{"compound": "Ag₄Mg₅Ge", "space_group": "P4/mmm", "method": "r2SCAN meta-GGA", "ε_2^inter(0.5 eV)": 77, "ε_2^inter(0.75 eV)": 34, "ε_2^inter(1 eV)": 44, "ε_2^inter(1.25 eV)": 35, "ε_2^inter(1.5 eV)": 16, "ε_2^inter(2 eV)": 18}
{"compound": "CePd6Cd", "space_group": "P4/mmm", "method": "r2SCAN meta-GGA", "ε_2^inter(0.5 eV)": 21, "ε_2^inter(0.75 eV)": 44, "ε_2^inter(1 eV)": 31, "ε_2^inter(1.25 eV)": 26, "ε_2^inter(1.5 eV)": 25, "ε_2^inter(2 eV)": 21}
{"compound": "Al₁₀Ir₂La", "space_group": "Cmcm", "method": "r2SCAN meta-GGA", "ε_2^inter(3 eV)": 19, "ε_2^inter(5 eV)": 10}
{"compound": "ScAu2Al2", "space_group": "P4/nmm", "method": "r2SCAN meta-GGA", "ε_2^inter(0.5 eV)": 58, "ε_2^inter(0.75 eV)": 32, "ε_2^inter(1 eV)": 22, "ε_2^inter(1.25 eV)": 19, "ε_2^inter(1.5 eV)": 18, "ε_2^inter(2 eV)": 15}
{"compound": "Cu₄Pd₂Sr₃", "space_group": "C2/m", "method": "r2SCAN meta-GGA", "ε_2^inter(3 eV)": 8.6, "ε_2^inter(5 eV)": 3.7}
{"compound": "Ag₅Se", "space_group": "P-62m", "method": "r2SCAN meta-GGA", "ε_2^inter(0.5 eV)": 22, "ε_2^inter(0.75 eV)": 24, "ε_2^inter(1 eV)": 23, "ε_2^inter(1.25 eV)": 24, "ε_2^inter(1.5 eV)": 19, "ε_2^inter(2 eV)": 15}
{"compound": "MnW₅", "space_group": "Cmmm", "method": "r2SCAN meta-GGA", "ε_2^inter(3 eV)": 18, "ε_2^inter(5 eV)": 20}
{"compound": "GaIrFeTa", "space_group": "F-43m", "method": "r2SCAN meta-GGA", "ε_2^inter(0.5 eV)": 41, "ε_2^inter(0.75 eV)": 32, "ε_2^inter(1 eV)": 21, "ε_2^inter(1.25 eV)": 19, "ε_2^inter(1.5 eV)": 18, "ε_2^inter(2 eV)": 18}
{"compound": "CoP", "space_group": "Cmc21", "method": "r2SCAN meta-GGA", "ε_2^inter(0.5 eV)": 34, "ε_2^inter(0.75 eV)": 26, "ε_2^inter(1 eV)": 22, "ε_2^inter(1.25 eV)": 22, "ε_2^inter(1.5 eV)": 26, "ε_2^inter(2 eV)": 23}
{"compound": "Al₂MgSr", "space_group": "Cmcm", "method": "r2SCAN meta-GGA", "ε_2^inter(3 eV)": 13, "ε_2^inter(5 eV)": 3.3}
{"compound": "NbTi₂P", "space_group": "Pnma", "method": "r2SCAN meta-GGA", "ε_2^inter(3 eV)": 17, "ε_2^inter(5 eV)": 9.1}
{"compound": "ZnNi₄La₂Sb₃", "space_group": "P-4m2", "method": "r2SCAN meta-GGA", "ε_2^inter(3 eV)": 8.9, "ε_2^inter(5 eV)": 8.1}